ZrSi<sub>4</sub>C<sub>5</sub> [I-4], cell parameters taken from TiSi<sub>4</sub>C<sub>5</sub>
functional: HSE
lowest optical phonon at the zone centre (negative if imaginary): 239.7 cm⁻¹

CdO [P3m1]
functional: r²SCAN
lowest optical phonon at the zone centre (negative if imaginary): 30.83 cm⁻¹

HfTiMoCu [P4mm]
functional: HSE
lowest optical phonon at the zone centre (negative if imaginary): 83.32 cm⁻¹

Ba<sub>2</sub>LuTaO<sub>6</sub> [Fm-3m]
functional: GGA-PBEsol
remark: doubtful: two programs disagree under PBEsol
lowest optical phonon at the zone centre (negative if imaginary): -71.85 cm⁻¹

KIF<sub>6</sub> [R-3]
functional: r2SCAN+D3(BJ)-ATM
lowest optical phonon at the zone centre (negative if imaginary): -98.91 cm⁻¹
mean electronic relative permittivity: 2.421
long-wavelength refractive index (mean over directions): 1.556
birefringence (extraordinary less ordinary index): 0.033

Ba<sub>2</sub>SrSO<sub>6</sub> [Fm-3m]
functional: r²SCAN
lowest optical phonon at the zone centre (negative if imaginary): 116.3 cm⁻¹
mean electronic relative permittivity: 3.845
long-wavelength refractive index (mean over directions): 1.961
birefringence (extraordinary less ordinary index): 0.000

LaAuGa<sub>6</sub> [P4/mmm], biaxial ε<sub>∥</sub> = -1%, (100) plane
functional: HSE
lowest optical phonon at the zone centre (negative if imaginary): 43.96 cm⁻¹

NaGaO<sub>2</sub> [I-42d]
functional: HISS
lowest optical phonon at the zone centre (negative if imaginary): 149.7 cm⁻¹

Li<sub>2</sub>Al [Cmmm]
functional: PET-OMAD-S (machine-learned potential)
lowest optical phonon at the zone centre (negative if imaginary): 119.1 cm⁻¹

NaLiTa<sub>2</sub>S<sub>4</sub> [P-3m1], biaxial ε<sub>∥</sub> = -0.5%, (0001) plane
functional: GGA-PBEsol
lowest optical phonon at the zone centre (negative if imaginary): 45.63 cm⁻¹

Al3GaInN5 [Imm2]
functional: GGA-PBEsol
lowest optical phonon at the zone centre (negative if imaginary): 77.95 cm⁻¹
mean electronic relative permittivity: 6.540
long-wavelength refractive index (mean over directions): 2.557

Hg<sub>2</sub>Mg<sub>2</sub>Se<sub>3</sub>Te [P-4m2], biaxial ε<sub>∥</sub> = +0.8%, (100) plane
functional: r²SCAN
lowest optical phonon at the zone centre (negative if imaginary): 12.63 cm⁻¹

HfGeS<sub>4</sub> [I4<sub>1</sub>/a]
functional: SevenNet-l3i5 (machine-learned potential)
lowest optical phonon at the zone centre (negative if imaginary): 71.47 cm⁻¹

8H-ZnS, biaxial ε<sub>∥</sub> = -3.6%, (10-10) plane
functional: MACE-MPA-0 (machine-learned potential)
lowest optical phonon at the zone centre (negative if imaginary): 30.35 cm⁻¹

Al<sub>2</sub>Se<sub>3</sub> [R-3c], cell parameters taken from Cr<sub>2</sub>Se<sub>3</sub>
functional: GGA-PBEsol
lowest optical phonon at the zone centre (negative if imaginary): 112.1 cm⁻¹

Na<sub>2</sub>GeBr<sub>2</sub>Cl<sub>2</sub> [Cmmm]
functional: r²SCAN
lowest optical phonon at the zone centre (negative if imaginary): -34.27 cm⁻¹
mean electronic relative permittivity: 3.467
long-wavelength refractive index (mean over directions): 1.862

alpha-SnS [Pnma], -1.5% biaxial strain in the (001) plane
functional: GGA-PBEsol
lowest optical phonon at the zone centre (negative if imaginary): 41.34 cm⁻¹

MgIn<sub>2</sub>ZrN<sub>4</sub> [I-42m]
functional: r2SCAN+D3(BJ)-ATM
lowest optical phonon at the zone centre (negative if imaginary): 134.0 cm⁻¹
mean electronic relative permittivity: 6.081
long-wavelength refractive index (mean over directions): 2.466

InAlS<sub>2</sub> [I4/mcm]
functional: GGA-PBEsol
lowest optical phonon at the zone centre (negative if imaginary): 48.32 cm⁻¹

LaAu<sub>2</sub>Pt<sub>3</sub> [Cmmm]
functional: GGA-PBEsol
lowest optical phonon at the zone centre (negative if imaginary): 34.98 cm⁻¹
electron-phonon coupling constant λ: 0.485
electrons' mean free path at 300 K: 5.774 nm

C<sub>2</sub>N<sub>2</sub>Se [Cmce]
functional: MACE-MPA-0+D3(BJ) (machine-learned potential)
remark: doubtful: it relaxed to a cell whose proportions differ from the given one's by over 8%
lowest optical phonon at the zone centre (negative if imaginary): -28.59 cm⁻¹

perovskite YRuO<sub>3</sub>, biaxial ε<sub>∥</sub> = +0.8%, (010) plane
functional: MACE-MPA-0 (machine-learned potential)
lowest optical phonon at the zone centre (negative if imaginary): 61.87 cm⁻¹

ScZn<sub>2</sub> [P-62m]
functional: GGA-PBEsol
lowest optical phonon at the zone centre (negative if imaginary): 113.5 cm⁻¹

GaSBr [C2/m], cell parameters taken from AlSBr
functional: HSE06+D3
lowest optical phonon at the zone centre (negative if imaginary): 37.06 cm⁻¹

BaCa<sub>4</sub>Bi<sub>2</sub>O<sub>2</sub> [Pmm2]
functional: GGA-PBEsol
lowest optical phonon at the zone centre (negative if imaginary): 46.04 cm⁻¹

chalcopyrite MgGeP<sub>2</sub>
functional: MACE-MPA-0 (machine-learned potential)
lowest optical phonon at the zone centre (negative if imaginary): 105.0 cm⁻¹

Ir<sub>5</sub>Cu [P4/mmm]
functional: SevenNet-l3i5 (machine-learned potential)
lowest optical phonon at the zone centre (negative if imaginary): 57.98 cm⁻¹

C<sub>4</sub>H<sub>5</sub>N<sub>3</sub>Se<sub>5</sub> [P-1]
functional: rVV10
lowest optical phonon at the zone centre (negative if imaginary): 28.31 cm⁻¹

CuAlSi<sub>2</sub>O<sub>6</sub> [R32]
functional: HSE
lowest optical phonon at the zone centre (negative if imaginary): -324.0 cm⁻¹

ScHfMo<sub>4</sub> [F-43m]
functional: PET-OMat-S (machine-learned potential)
lowest optical phonon at the zone centre (negative if imaginary): 131.6 cm⁻¹

FeSi-type RuSi, uniaxially strained by +3% along [001]
functional: rVV10
lowest optical phonon at the zone centre (negative if imaginary): 152.8 cm⁻¹

M'-type GdTaO<sub>4</sub>, sheared by +4.5% between the [010] and [100] axes
functional: GGA-PBEsol
lowest optical phonon at the zone centre (negative if imaginary): 104.4 cm⁻¹